{"compound": "Ge3Si2Sn3", "space_group": "R3m", "method": "r2SCAN", "unit cell volume (hexagonal axes) [Å³]": 636.0, "number of atoms in the cell": 24}
{"compound": "Li3TaO4 (lithium orthotantalate)", "space_group": "I4/mmm", "method": "r2SCAN", "unit cell volume (Z = 2) [Å³]": 142.4, "volume per atom [Å³]": 8.900}
{"compound": "Au2Zr", "space_group": "I4/mmm", "method": "PBE", "unit-cell volume (6 atoms) [Å³]": 114.3}
{"compound": "Ca2O6SnTi", "space_group": "I4/m", "method": "MACE-MPA-0 (machine-learned potential)", "unit cell volume [Å³]": 244.8, "number of formula units Z": 2}
{"compound": "AuGaO4Zn", "space_group": "R3m", "method": "PBEsol", "unit cell volume (hexagonal axes) [Å³]": 246.7, "number of formula units Z": 3}
{"compound": "L12 CrPt3", "method": "rVV10", "unit cell volume (Z = 1) [Å³]": 61.84}
{"compound": "Ag4Pd5", "space_group": "I4/mmm", "method": "r2SCAN", "conventional cell volume [Å³]": 286.0, "number of atoms in the cell": 18}
{"compound": "AuMg2Sr2", "space_group": "C2/c", "method": "r2SCAN", "unit-cell volume (20 atoms) [Å³]": 616.4}
{"compound": "Bi5Br7", "space_group": "Cm", "method": "vdW-DF-cx", "unit cell volume [Å³]": 832.6, "number of atoms in the cell": 24}
{"compound": "Mn7Ni", "space_group": "Pmmm", "method": "MACE-MPA-0 (machine-learned potential)", "unit cell volume [Å³]": 90.85, "number of atoms in the cell": 8, "volume per atom [Å³]": 11.36}
{"compound": "BiIn3Ni2", "space_group": "Fmm2", "method": "r2SCAN+rVV10", "conventional cell volume (Z = 4) [Å³]": 454.2, "volume per atom [Å³]": 18.93}
{"compound": "PtS2 (platinum(IV) sulfide)", "space_group": "P-3m1", "method": "PBE+D3(BJ)", "conventional cell volume [Å³]": 51.75, "number of formula units Z": 1, "volume per atom [Å³]": 17.25}
{"compound": "CuNbO3", "space_group": "C2/m", "method": "PBEsol", "unit-cell volume (Z = 8) [Å³]": 552.9, "volume per atom [Å³]": 13.82}
{"compound": "MoS9W2", "space_group": "Cmmm", "method": "PET-MAD-S 1.6 (machine-learned potential)", "volume of the unit cell [Å³]": 654.2, "number of formula units Z": 2}
{"compound": "GaNi3Zn2", "space_group": "P4/mmm", "method": "MACE-MPA-0 (machine-learned potential)", "unit-cell volume [Å³]": 73.31, "number of formula units Z": 1, "volume per atom [Å³]": 12.22}
{"compound": "Zr2Si2TeSe", "space_group": "P4mm", "method": "PET-MAD-S 1.6 (machine-learned potential)", "volume of the unit cell [Å³]": 127.1, "number of atoms in the cell": 6, "volume per atom [Å³]": 21.18}